First-principles data

| Formula | Space group | Case | Method | Result |
|---|---|---|---|---|
| Ba2SrTe3 | P-3m1, no. 164 | - | r²SCAN+rVV10 | 50 K vibrational entropy 55.8 J/(mol K); 100 K vibrational entropy 134.4 J/(mol K); 200 K vibrational entropy 231.0 J/(mol K); 298 K vibrational entropy 289.2 J/(mol K); 600 K vibrational entropy 393.0 J/(mol K); 1000 K vibrational entropy 469.2 J/(mol K) |
| YCoRuSi2 | I-4m2, no. 119 | - | r2SCAN | energy above the hull (EAH) 5 meV atom⁻¹; cohesive energy Ec 5.76 eV per atom; density of states at the Fermi level 0.37 per eV per atom; γ_band 4.35 mJ/(mol K²); ρ_calc 6.52 g cm⁻³ |
| Mg2Pd2In | P4/mbm, no. 127 | - | r2SCAN | energy above the hull (EAH) 34 meV atom⁻¹; cohesive energy Ec 3.39 eV per atom; density of states at the Fermi level 0.38 per eV per atom; γ_band 4.50 mJ/(mol K²); ρ_calc 7.00 g cm⁻³ |
| La5CoAu2 | Pbam, no. 55 | - | PBEsol+DMFT | Sommerfeld coefficient 23.952 mJ/(mol K²) |
| LuFe6Ga6 | Immm, no. 71 | - | r2SCAN | energy above the hull (EAH) 0.0 meV atom⁻¹; cohesive energy Ec 4.07 eV per atom; density of states at the Fermi level 0.39 per eV per atom; γ_band 12.1 mJ/(mol K²); ρ_calc 8.46 g cm⁻³ |
| Ga2Al2As2O9 | Pbam, no. 55 | - | r2SCAN | CV at 50 K 32 J/(mol K); CV at 100 K 96 J/(mol K); CV at 200 K 201 J/(mol K); CV at 298 K 266 J/(mol K); CV at 600 K 339 J/(mol K); CV at 1000 K 360 J/(mol K) |
| BaSr5In6 | Cmmm, no. 65 | - | r2SCAN | energy above the hull (EAH) 31 meV atom⁻¹; cohesive energy Ec 2.65 eV per atom; density of states at the Fermi level 0.50 per eV per atom; γ_band 14.2 mJ/(mol K²); ρ_calc 5.11 g cm⁻³ |
| W2IrRh | P4/mmm, no. 123 | - | r2SCAN | min. optical phonon freq. at Γ (imag. as negative) 113.2 cm⁻¹; direction-averaged CLTE at room temperature 6.257 ×10⁻⁶ K⁻¹; α⊥c(300 K) 5.164 ×10⁻⁶ K⁻¹; c-axis coefficient of thermal expansion (CTE) at room temperature 8.443 ×10⁻⁶ K⁻¹; Grüneisen γ(300 K) 2.345; isobaric heat capacity at room temperature 97.84 J/(mol K) |
| Zr5CuSb3 | P63/mcm, no. 193 | - | r2SCAN | 50 K vibrational entropy 27.9 J/(mol K); 100 K vibrational entropy 104.4 J/(mol K); 200 K vibrational entropy 229.5 J/(mol K); 298 K vibrational entropy 313.2 J/(mol K); 600 K vibrational entropy 466.2 J/(mol K); 1000 K vibrational entropy 579.6 J/(mol K) |
| copper(II) sulfide (CuS) | F-43m, no. 216 | - | PBEsol+DMFT | Sommerfeld coefficient 3.446 mJ/(mol K²) |
| HfCuAsSe | P3m1, no. 156 | element: Cu | r²SCAN, harmonic | edge wavenumber ratio ν_high/ν_low for the first gap in the r2SCAN lattice vibration spectrum (1 in the absence of a gap) 1.07; zero-point energy EZP from r2SCAN phonons 28.4 meV atom⁻¹; phonon entropy at 298 K calculated with r2SCAN 143.2 J/(mol K); average vibrational frequency of Cu (r2SCAN) 151 cm⁻¹; mean force constant of Cu (r2SCAN) 99 N/m; r2SCAN rms vibrational amplitude of Cu per Cartesian direction at 0 K 0.0457 Å |
| ZrPO4 | Cm, no. 8 | - | r2SCAN | CV at 50 K 13.2 J/(mol K); CV at 100 K 40.8 J/(mol K); CV at 200 K 79.8 J/(mol K); CV at 298 K 102.0 J/(mol K); CV at 600 K 132.0 J/(mol K); CV at 1000 K 142.2 J/(mol K) |